Computed values

Compound; Symmetry; Theory; Volume of the unit cell (hexagonal axes, Z = 3) [Å³]; Volume per atom [Å³]
Sc8Ti9PtB36; R-3m, #166; r²SCAN; 1489; 9.190